Crystal & Space group & Functional & Result \\
\hline
tetragonal Ir$_{4}$PrB$_{4}$ & P4$_{2}$/n & r2SCAN meta-GGA & N_5d(E$_F$) of Pr in states/(eV·Pr atom) 0.30; N_5d(E$_F$) of Ir in states/(eV·Ir atom) 0.36; N_2p(E$_F$) of B in states/(eV·B atom) 0.096 \\
BaNi$_2$Ga$_3$ & Cmcm & r2SCAN meta-GGA & N_5d(E$_F$) of Ba in states/(eV·Ba atom) 0.48; N_3d(E$_F$) of Ni in states/(eV·Ni atom) 0.58; N_4s(E$_F$) of Ga in states/(eV·Ga atom) 0.020; N_4p(E$_F$) of Ga in states/(eV·Ga atom) 0.33 \\
Mg$_4$VPd$_{15}$ & P4/mmm & r2SCAN meta-GGA & N_3d(E$_F$) of V in states/(eV·V atom) 1.41; N_4d(E$_F$) of Pd in states/(eV·Pd atom) 0.92 \\
BaNi$_3$Ge$_2$ & P6$_3$/mmc & r2SCAN meta-GGA & N_5d(E$_F$) of Ba in states/(eV·Ba atom) 0.52; N_3d(E$_F$) of Ni in states/(eV·Ni atom) 0.61; N_4s(E$_F$) of Ge in states/(eV·Ge atom) 0.036; N_4p(E$_F$) of Ge in states/(eV·Ge atom) 0.31 \\
Sc2Hf3Zr & C2/c & r2SCAN meta-GGA & N_3d(E$_F$) of Sc in states/(eV·Sc atom) 1.00; N_5d(E$_F$) of Hf in states/(eV·Hf atom) 0.99; N_4d(E$_F$) of Zr in states/(eV·Zr atom) 0.98 \\
CrRu$_3$ & Pmm2 & r2SCAN meta-GGA & N_3d(E$_F$) of Cr in states/(eV·Cr atom) 0.71; N_4d(E$_F$) of Ru in states/(eV·Ru atom) 0.86 \\
Ag2InSiTe4 & Fmm2 & r2SCAN+rVV10 & N_4d(E$_F$) of Ag in states/(eV·Ag atom) 0.023; N_5s(E$_F$) of In in states/(eV·In atom) 0.33; N_5p(E$_F$) of In in states/(eV·In atom) 0.17; N_3p(E$_F$) of Si in states/(eV·Si atom) 0.12; N_5s(E$_F$) of Te in states/(eV·Te atom) 0.019; N_5p(E$_F$) of Te in states/(eV·Te atom) 0.16 \\
Ni$_9$InAl$_2$ & P4/mmm & r2SCAN meta-GGA & N_3d(E$_F$) of Ni in states/(eV·Ni atom) 0.62; N_5s(E$_F$) of In in states/(eV·In atom) 0.11; N_5p(E$_F$) of In in states/(eV·In atom) 0.13; N_3p(E$_F$) of Al in states/(eV·Al atom) 0.13 \\
monoclinic USc$_{2}$Cs$_{3}$S$_{6}$ & C2/m & r2SCAN+rVV10 & N_3d(E$_F$) of Sc in states/(eV·Sc atom) 0.11; N_6d(E$_F$) of U in states/(eV·U atom) 0.072; N_5f(E$_F$) of U in states/(eV·U atom) 1.40; N_3p(E$_F$) of S in states/(eV·S atom) 0.014 \\
BaLa$_2$Si$_6$ & P6/mmm & r2SCAN meta-GGA & N_5d(E$_F$) of Ba in states/(eV·Ba atom) 0.44; N_5d(E$_F$) of La in states/(eV·La atom) 0.58; N_4f(E$_F$) of La in states/(eV·La atom) 0.22; N_3p(E$_F$) of Si in states/(eV·Si atom) 0.35 \\
Mg$_2$Au$_4$InSn & R-3m & r2SCAN meta-GGA & N_5d(E$_F$) of Au in states/(eV·Au atom) 0.057; N_5s(E$_F$) of In in states/(eV·In atom) 0.12; N_5p(E$_F$) of In in states/(eV·In atom) 0.38; N_5s(E$_F$) of Sn in states/(eV·Sn atom) 0.083; N_5p(E$_F$) of Sn in states/(eV·Sn atom) 0.37 \\
Ba$_4$Se$_3$Br & I4/mmm & r2SCAN+rVV10 & N_5d(E$_F$) of Ba in states/(eV·Ba atom) 0.50; N_4p(E$_F$) of Se in states/(eV·Se atom) 0.030; N_4p(E$_F$) of Br in states/(eV·Br atom) 0.017 \\
CaRu$_2$PN & Cmcm & r2SCAN meta-GGA & N_3d(E$_F$) of Ca in states/(eV·Ca atom) 0.16; N_4d(E$_F$) of Ru in states/(eV·Ru atom) 0.57; N_3p(E$_F$) of P in states/(eV·P atom) 0.10; N_2p(E$_F$) of N in states/(eV·N atom) 0.17 \\
Ti5FeSn3 & Pbcm & r2SCAN meta-GGA & N_3d(E$_F$) of Ti in states/(eV·Ti atom) 0.93; N_3d(E$_F$) of Fe in states/(eV·Fe atom) 0.43; N_5s(E$_F$) of Sn in states/(eV·Sn atom) 0.005; N_5p(E$_F$) of Sn in states/(eV·Sn atom) 0.089 \\
CaIr$_2$Ga$_3$ & Cmcm & r2SCAN meta-GGA & N_3d(E$_F$) of Ca in states/(eV·Ca atom) 0.41; N_5d(E$_F$) of Ir in states/(eV·Ir atom) 0.47; N_4s(E$_F$) of Ga in states/(eV·Ga atom) 0.032; N_4p(E$_F$) of Ga in states/(eV·Ga atom) 0.29 \\
Zr5Ru4Ga & P4/mmm & r2SCAN meta-GGA & N_4d(E$_F$) of Zr in states/(eV·Zr atom) 0.47; N_4d(E$_F$) of Ru in states/(eV·Ru atom) 0.47; N_4s(E$_F$) of Ga in states/(eV·Ga atom) 0.090; N_4p(E$_F$) of Ga in states/(eV·Ga atom) 0.14 \\
Ge$_{12}$Si$_{17}$P$_3$ & P1 & r2SCAN meta-GGA & N_4s(E$_F$) of Ge in states/(eV·Ge atom) 0.066; N_4p(E$_F$) of Ge in states/(eV·Ge atom) 0.094; N_3p(E$_F$) of Si in states/(eV·Si atom) 0.12; N_3p(E$_F$) of P in states/(eV·P atom) 0.11 \\
Zr$_6$AgAu & Pm-3 & r2SCAN meta-GGA & N_4d(E$_F$) of Zr in states/(eV·Zr atom) 1.29; N_4d(E$_F$) of Ag in states/(eV·Ag atom) 0.12; N_5d(E$_F$) of Au in states/(eV·Au atom) 0.14 \\
KHf$_4$CN$_4$ & R-3m & r2SCAN meta-GGA & N_5d(E$_F$) of Hf in states/(eV·Hf atom) 0.16; N_2p(E$_F$) of C in states/(eV·C atom) 0.072; N_2p(E$_F$) of N in states/(eV·N atom) 0.043 \\
CaLa$_2$SnN & P4/mmm & r2SCAN+rVV10 & N_3d(E$_F$) of Ca in states/(eV·Ca atom) 0.28; N_5d(E$_F$) of La in states/(eV·La atom) 0.75; N_4f(E$_F$) of La in states/(eV·La atom) 0.077; N_5s(E$_F$) of Sn in states/(eV·Sn atom) 0.008; N_5p(E$_F$) of Sn in states/(eV·Sn atom) 0.11; N_2p(E$_F$) of N in states/(eV·N atom) 0.030 \\
Ba$_2$GeSi & Amm2 & r2SCAN meta-GGA & N_5d(E$_F$) of Ba in states/(eV·Ba atom) 0.46; N_4s(E$_F$) of Ge in states/(eV·Ge atom) 0.020; N_4p(E$_F$) of Ge in states/(eV·Ge atom) 0.16; N_3p(E$_F$) of Si in states/(eV·Si atom) 0.19 \\
Hf$_2$Pd$_5$Pt$_5$ & C2/m & r2SCAN meta-GGA & N_5d(E$_F$) of Hf in states/(eV·Hf atom) 0.24; N_4d(E$_F$) of Pd in states/(eV·Pd atom) 0.59; N_5d(E$_F$) of Pt in states/(eV·Pt atom) 0.58 \\
Y$_3$Co$_2$Ge$_4$ & C2/m & r2SCAN meta-GGA & N_4d(E$_F$) of Y in states/(eV·Y atom) 0.36; N_3d(E$_F$) of Co in states/(eV·Co atom) 0.58; N_4s(E$_F$) of Ge in states/(eV·Ge atom) 0.026; N_4p(E$_F$) of Ge in states/(eV·Ge atom) 0.16 \\
BaAg$_2$InSn & Imm2 & r2SCAN meta-GGA & N_5d(E$_F$) of Ba in states/(eV·Ba atom) 0.71; N_4d(E$_F$) of Ag in states/(eV·Ag atom) 0.039; N_5s(E$_F$) of In in states/(eV·In atom) 0.074; N_5p(E$_F$) of In in states/(eV·In atom) 0.28; N_5s(E$_F$) of Sn in states/(eV·Sn atom) 0.041; N_5p(E$_F$) of Sn in states/(eV·Sn atom) 0.51 \\
SrMg$_3$Pt & P2$_1$/m & r2SCAN meta-GGA & N_4d(E$_F$) of Sr in states/(eV·Sr atom) 0.62; N_5d(E$_F$) of Pt in states/(eV·Pt atom) 0.14 \\
Ru$_2$WAl & P4/mmm & r2SCAN meta-GGA & N_4d(E$_F$) of Ru in states/(eV·Ru atom) 0.47; N_5d(E$_F$) of W in states/(eV·W atom) 0.96; N_3p(E$_F$) of Al in states/(eV·Al atom) 0.056 \\
BaRu$_2$P$_2$ & I4/mmm & r2SCAN meta-GGA & N_5d(E$_F$) of Ba in states/(eV·Ba atom) 0.16; N_4d(E$_F$) of Ru in states/(eV·Ru atom) 0.44; N_3p(E$_F$) of P in states/(eV·P atom) 0.20 \\
NiIr & P-6m2 & r2SCAN meta-GGA & N_3d(E$_F$) of Ni in states/(eV·Ni atom) 1.41; N_5d(E$_F$) of Ir in states/(eV·Ir atom) 0.79 \\
Sc$_2$NiCu & Fm-3m & r2SCAN meta-GGA & N_3d(E$_F$) of Sc in states/(eV·Sc atom) 0.68; N_3d(E$_F$) of Ni in states/(eV·Ni atom) 0.45; N_3d(E$_F$) of Cu in states/(eV·Cu atom) 0.12 \\
Ca2AuGe & P21/m & r2SCAN meta-GGA & N_3d(E$_F$) of Ca in states/(eV·Ca atom) 0.30; N_5d(E$_F$) of Au in states/(eV·Au atom) 0.054; N_4s(E$_F$) of Ge in states/(eV·Ge atom) 0.023; N_4p(E$_F$) of Ge in states/(eV·Ge atom) 0.71 \\
Co$_2$Ni & Cmcm & r2SCAN meta-GGA & N_3d(E$_F$) of Co in states/(eV·Co atom) 0.56; N_3d(E$_F$) of Ni in states/(eV·Ni atom) 0.62 \\
La$_3$Rh$_4$In$_4$ & Immm & r2SCAN meta-GGA & N_5d(E$_F$) of La in states/(eV·La atom) 0.48; N_4f(E$_F$) of La in states/(eV·La atom) 0.072; N_4d(E$_F$) of Rh in states/(eV·Rh atom) 0.39; N_5s(E$_F$) of In in states/(eV·In atom) 0.045; N_5p(E$_F$) of In in states/(eV·In atom) 0.47 \\